According to r2SCAN, TiTa3 in No. 225 has a modulus of elasticity in shear of 44 GPa and a Young's modulus of elasticity of 122 GPa. At the r2SCAN with HSE06 band edges level, O on the F site in Ba2InO3F in No. 129 (remark: further charges may be stable) shows a charge-state transition level (0/1−) referenced to the VBM of 0.70 eV and a charge-state transition level (0/1−) under the CBM of 2.92 eV. At the r2SCAN level, YZr2B6 in No. 191 (remark: metallic, and in good metals electrons carry most of the heat) shows an electronic thermal conductivity from the Wiedemann–Franz law at 300 K of 92 W m⁻¹ K⁻¹, a B/G of 1.01, a speed of longitudinal sound waves of 9.33 km/s, a transverse speed of sound of 6.09 km/s, a mean sound speed of 6.68 km/s, a Debye temperature θD of 898 K and a minimum lattice contribution to the thermal conductivity of 2.4 W m⁻¹ K⁻¹. At the r2SCAN+rVV10 level, Sr2MgH6 in No. 164 shows a volume per atom of 11.9 Å3/atom. At the r2SCAN level, Pd6PtGa2 in No. 69 shows a density of states at the Fermi level of 0.44 per eV per atom. According to PBEsol+D3(BJ), Ba2H2O2BrCl in No. 156 ((1,1) superlattice) has an electron effective mass of 0.40 m₀. At the r2SCAN level, In7IrTaO8 in No. 216 shows an average atomic basin volume of indium from Bader analysis of 18.1 Å^3, an average atomic basin volume of iridium from Bader analysis of 26.8 Å^3, an average atomic basin volume of tantalum from Bader analysis of 11.2 Å^3 and an average atomic basin volume of oxygen from Bader analysis of 14.1 Å^3. At the r2SCAN+U level, SrMnIrO6 in P312 shows an averaged Sr self-IFC of 94 N/m, an averaged Mn self-IFC of 417 N/m, an averaged Ir self-IFC of 730 N/m and an averaged O self-IFC of 225 N/m. At the r2SCAN level, Ba3HfRu2O9 in No. 194 shows a volume per atom of 13.8 Å3/atom. At the r2SCAN with HSE06 band edges level, a Li-for-Zn substitution in clinopyroxene zinc metasilicate (Wyckoff 4e, x = 0, y = 0.77, z = 0.25) (remark: further charges may be stable) shows a 0–0 transition energy for electron capture starting from charge state 0 of 4.00 eV, a lattice reorganization energy λ (e⁻ capture, initial q = 0) of 1.46 eV, a mean energy of the phonons coupled to electron capture by a center of charge 0 of 74 meV, a lower-bound Huang-Rhys factor for capture of an electron by the defect with charge 0 of 19.7, a classical barrier for nonradiative electron capture in the 0 charge state of 1.09 eV and an emission maximum assuming radiative electron capture by a center of charge 0 of 2.53 eV. According to HSE06, Y4MgV3O12 in No. 2 has a theoretical direct gap Eg^dir of 2.09 eV. At the PET-OMat-S (machine-learned potential) level, HfTiN in P3m1 shows a frequency of the lowest Γ-point optical mode (negative values denote imaginary frequencies) of 159.7 cm⁻¹.